Computed values

crystal & symmetry & system & theory & result \\
\hline
monoclinic Sr$_{2}$GaSi$_{2}$ & C2/m, monoclinic & - & r2SCAN & shortest Si–Si bond length 2.33 Å; d$_{NN}$(Ga–Si) 2.48 Å; d$_{NN}$(Sr–Si) 3.14 Å \\
2H-silver gallate & - & (10$\bar{1}$0) facet, top layer AgO$_{2}$, then 2 Ga & r2SCAN & outward displacement of the outermost Ag atoms relative to the slab centre 0.04 Å; outward displacement of the outermost O atoms relative to the slab centre -0.02 Å \\